{"formula": "VTa2N3", "sg": "Cm", "xc": "DFT-HSE06", "V/N [Å^3/atom]": 10.0}
{"formula": "Sn3CuRu2Mg3", "sg": "P-62m", "xc": "DFT-r2SCAN", "V/N [Å^3/atom]": 17.4}
{"formula": "MoW3Na2K2O12", "sg": "Amm2", "xc": "r2SCAN+U", "V/N [Å^3/atom]": 12.2}
{"formula": "Ba3V0.5P1.5O8", "sg": "R-3m", "case": "random-alloy phase", "xc": "DFT-r2SCAN", "V/N [Å^3/atom]": 15.0}
{"formula": "TiMoN2", "sg": "R-3m", "xc": "DFT-r2SCAN", "V/N [Å^3/atom]": 9.7}
{"formula": "Sn3MgS2Se2", "sg": "R3m", "xc": "DFT-r2SCAN", "V/N [Å^3/atom]": 24.6}
{"formula": "WRu4Al3", "sg": "Pmmm", "xc": "DFT-r2SCAN", "V/N [Å^3/atom]": 13.7}
{"formula": "ZrSiC2", "sg": "P3m1", "case": "+1.2% biaxial strain in the (0001) plane", "xc": "AM05", "V/N [Å^3/atom]": 13.3}
{"formula": "Au7Cu2", "sg": "P-31m", "xc": "DFT-PBEsol", "V/N [Å^3/atom]": 15.9}
{"formula": "BiPd9Zr2", "sg": "P4/mmm", "xc": "DFT-r2SCAN", "V/N [Å^3/atom]": 16.4}
{"formula": "La4Sr3O9", "sg": "R32", "xc": "MACE-MPA-0 (machine-learned potential)", "V/N [Å^3/atom]": 18.9}
{"formula": "MgCdS2", "sg": "R3m", "xc": "PBEsol+D3(BJ)", "V/N [Å^3/atom]": 23.3}